Formula & Symmetry & Functional & Result \\
\hline
Zr5AlSb3 & P63/mcm & r2SCAN meta-GGA & cell volume V 382.1 Å³; number of atoms in the cell 18; volume per atom 21.23 Å³ \\
CsNi2Te2 & I4/mmm & r2SCAN+rVV10 & unit cell volume (10 atoms) 258.5 Å³ \\
Mo3S2Se4 & Cm & MACE-MPA-0+D3(BJ) (machine-learned potential) & unit cell volume 344.0 Å³; number of formula units Z 2 \\
Nb-Al compound NbAl2 & Fm-3m & DFT (PBE) & unit cell volume (Z = 4) 243.9 Å³; volume per atom 20.32 Å³ \\
indium gallium aluminum arsenide In2GaAlAs4 & Pm & AM05 & conventional cell volume 204.6 Å³; number of formula units Z 1 \\
Cu7Al & R-3m & EAM (force field) & cell volume (hexagonal axes, Z = 3) 292.4 Å³; volume per atom 12.18 Å³ \\
Pd2InSb & Pmma & DFT-LDA & conventional cell volume (8 atoms) 156.8 Å³ \\
cubic antiperovskite Sr3GeO & Pm-3m & r2SCAN+D3(BJ) & volume of the unit cell 127.1 Å³; number of atoms in the cell 5; volume per atom 25.41 Å³ \\